Simulation summary

According to DFT-r2SCAN, TaMoCo6 [P-6m2] has an unsigned quadrupole coupling constant (QCC) of Mo of 2.00 MHz and a highest-frequency Mo NQR line of 0.560 MHz.
At the DFT-r2SCAN level, LaNiGa [P21/c, monoclinic] shows an unsigned quadrupole coupling constant (QCC) of Ni of 37.1 MHz, a highest-frequency Ni NQR line of 18.6 MHz, a main component Vzz of the EFG tensor at Ga of -8.44 ×10²¹ V/m², a (Vxx − Vyy)/Vzz at the Ga site of 0.67, an unsigned quadrupole coupling constant (QCC) of Ga of 34.9 MHz and a highest-frequency Ga NQR line of 18.7 MHz.